Computed values

RbMg4P2As (P4/mmm), +3.6% uniaxial strain along [100], other dimensions held; HSE06 hybrid DFT; lowest ω_opt(Γ) (< 0 if imaginary): 11.23 cm^-1
Al8Ni (I4/mmm); r2SCAN meta-GGA; electron occupation of the 3d subshell per nickel atom: 8.9; occupied Ni 3d band centre relative to E_F: -2.21 eV; electron occupation of the 3p subshell per aluminum atom: 2.1; occupied Al 3p band centre relative to E_F: -4.48 eV